Calculated properties

ordered Sr₀.₇₅Ca₀.₂₅Sn₃ (space group P4/mmm, no. 123)
functional: DFT-r2SCAN
shear modulus: 26.8 GPa
Young's modulus: 67.4 GPa
Poisson ratio: 0.26
density: 6.41 g/cm³
hydrostatic bulk modulus: 46.3 GPa
universal anisotropy index: 0.10

orthorhombic indium monosulfide (space group Pnnm, no. 58)
functional: DFT-PBEsol
energy of formation: -0.53 eV/atom
expt.: formation enthalpy -138.1 kJ/mol (298.15 K)

C₈H₁₇NSSi (space group P1̄, no. 2)
functional: r2SCAN+rVV10
energy above hull: 181 meV/atom
cohesive energy: 4.20 eV/atom
density: 1.16 g/cm³

CrTa₃(PO₄)₆ (space group R3, no. 146)
functional: r2SCAN+U
volume: 14.0 Å³/atom